DFT results

When Mn2FeB2 (Cmmm) is calculated with r²SCAN+rVV10, the volume of the unit cell (10 atoms) is 89.94 Å³ and the volume per atom is 8.994 Å³. When Cd1 Ge7 P2 (I$\bar{4}$m2) is calculated with r²SCAN+rVV10, the volume of the unit cell (20 atoms) is 451.4 Å³. We ran LDA on wurtzite CdSe (P6$_{3}$mc) and found that its volume of the unit cell (4 atoms) is 108.5 Å³ and its volume per atom is 27.12 Å³. When Ga6 Mg1 Pd1 (P4/mmm) is calculated with PBE, the volume of the unit cell is 151.6 Å³, the number of formula units Z is 1 and the volume per atom is 18.95 Å³. When ordered Si$_{0.5}$Ge$_{0.25}$Sn$_{0.25}$ (P2/m) is calculated with MS-B86bl, the volume of the unit cell (8 atoms) is 195.1 Å³. We ran r2SCAN on O32 P1 Pt8 Re1 S6 (P2) and found that its volume of the unit cell is 668.6 Å³ and its number of formula units Z is 1. When Tc4Os3Al (P4/mmm) is calculated with r2SCAN, the volume of the unit cell is 113.0 Å³ and the number of formula units Z is 1. We ran r2SCAN on VTi5C6 (C2/m) and found that its volume of the unit cell is 238.4 Å³ and its number of formula units Z is 2.